First-principles data

Crystal  Space group  Functional  Result
ordered MgSiAs1.5P0.5  C2  r²SCAN  unit cell volume 363.5 Å³; number of atoms in the cell 16
AgAlMo2O8 (silver aluminum molybdenum oxide)  P2  PET-MAD-S 1.6 (machine-learned potential)  conventional cell volume 132.9 Å³; number of atoms in the cell 12
HfTi2Pt4Sb4  I-42m  r²SCAN  unit-cell volume 482.0 Å³; number of atoms in the cell 22
GaAl2Sb2As  I-4m2  BLYP+D3  volume of the conventional unit cell (Z = 2) 341.2 Å³